DFT results

At the PET-MAD-S 1.6 (machine-learned potential) level, BaAu in Pnma shows a volume of the unit cell (Z = 4) of 265.4 Å³.
At the RPBE level, Al5AgS8 in F-43m shows a volume of the unit cell (56 atoms) of 1086 Å³ and a volume per atom of 19.39 Å³.